Calculations on BiSbSi2O7 (C2, No. 5) with MACE-MPA-0 (machine-learned potential) yield a volume of the conventional unit cell (Z = 2) of 308.4 Å³ and a volume per atom of 14.02 Å³.
Calculations on In2ClBr (Amm2, No. 38) with PBEsol yield a volume of the conventional unit cell of 231.3 Å³ and a number of formula units Z of 2.
With PBEsol, we obtain for PdSe2 (Pa-3) a volume of the conventional unit cell of 232.7 Å³ and a number of formula units Z of 4.
Calculations on barium hexathiohypodiphosphate (P21/c, No. 14) with r2SCAN+rVV10 yield a volume of the conventional unit cell of 510.0 Å³, a number of atoms in the cell of 20 and a volume per atom of 25.50 Å³.
With PET-MAD-S 1.6 (machine-learned potential), we obtain for In2CTe (R3m, No. 160) a volume of the conventional unit cell (hexagonal axes, Z = 3) of 298.0 Å³ and a volume per atom of 24.83 Å³.
Calculations on BaSrSnTiO6 (F-43m) with LDA yield a volume of the conventional unit cell (Z = 4) of 502.9 Å³ and a volume per atom of 12.57 Å³.
Calculations on nickel diarsenide (C2/c, No. 15) with PBEsol yield a volume of the conventional unit cell (Z = 4) of 204.7 Å³.
Calculations on Li2TeBr6 (R-3, No. 148) with optB88-vdW yield a volume of the conventional unit cell (hexagonal axes, Z = 3) of 746.8 Å³.
With PBEsol+D3, we obtain for In5P2AsSb2 (I-4m2) a volume of the conventional unit cell of 585.0 Å³ and a number of formula units Z of 2.
Calculations on Zn6Se3TeS2 (P2, No. 3) with Stillinger-Weber (force field) (remark: doubtful: it relaxed to a cell whose proportions differ from the given one's by over 8%) yield a volume of the conventional unit cell of 257.0 Å³, a number of atoms in the cell of 12 and a volume per atom of 21.42 Å³.
With PBE, we obtain for ZrNbN2 (P-6m2) a volume of the conventional unit cell of 45.48 Å³ and a number of atoms in the cell of 4.
Calculations on CdZn11 (Pmm2, No. 25) with PBE yield a volume of the conventional unit cell of 188.0 Å³ and a number of atoms in the cell of 12.
With MACE-MPA-0+D3(BJ) (machine-learned potential), we obtain for SnSiO4 (C2, No. 5) a volume of the conventional unit cell of 425.9 Å³ and a number of formula units Z of 4.
Calculations on Hf2RhIr (Fm-3m) with r²SCAN yield a volume of the conventional unit cell (Z = 4) of 275.7 Å³.
Calculations on RbKAs2O6 (C2/c) with r²SCAN yield a volume of the conventional unit cell of 674.4 Å³ and a number of formula units Z of 4.
With BEEF-vdW, we obtain for PbSi8C (R3m, No. 160) a volume of the conventional unit cell (hexagonal axes, Z = 3) of 603.0 Å³.
With r²SCAN, we obtain for Pd2CuZn3Ga3 (P-62m) a volume of the conventional unit cell (9 atoms) of 129.8 Å³ and a volume per atom of 14.42 Å³.
Calculations on Ni15Si24Bi (P3m1, No. 156) with r²SCAN yield a volume of the conventional unit cell (Z = 1) of 536.8 Å³.
Calculations on Cd3SeTe2 (P-3m1, No. 164) with MS2 yield a volume of the conventional unit cell of 152.7 Å³ and a number of atoms in the cell of 6.
Calculations on Mn3Pd5Sn2 (R-3m, No. 166) with r²SCAN yield a volume of the conventional unit cell (hexagonal axes) of 482.1 Å³ and a number of formula units Z of 3.
Calculations on cadmium selenide (P42/mnm, No. 136) with WC yield a volume of the conventional unit cell of 239.8 Å³ and a number of formula units Z of 4.
With PBEsol, we obtain for Sn2SSe3 (C2, No. 5) a volume of the conventional unit cell of 355.4 Å³, a number of formula units Z of 2 and a volume per atom of 29.61 Å³.
Calculations on barium carbonate (Imm2, No. 44) with r2SCAN+D3(BJ) yield a volume of the conventional unit cell of 159.0 Å³, a number of formula units Z of 2 and a volume per atom of 15.90 Å³.
Calculations on Co5IrNi3 (P31m, No. 157) with r²SCAN yield a volume of the conventional unit cell (9 atoms) of 100.5 Å³.